DFT results

| Formula | Space group | Functional | Result |
|---|---|---|---|
| β-FeP4 | C2/c | PET-OMat-S (machine-learned potential) | unit cell volume (40 atoms) 580.6 Å³ |
| Ni3SnTe4 | P-3m1 | r²SCAN+rVV10 | unit cell volume 1710 Å³; number of formula units Z 10 |
| Hf2Zr2TiSe10 | R3m | r2SCAN | unit cell volume (hexagonal axes, 45 atoms) 981.2 Å³; volume per atom 21.80 Å³ |
| tetragonal YSi2 | - | r2SCAN | unit cell volume 230.2 Å³; number of atoms in the cell 12 |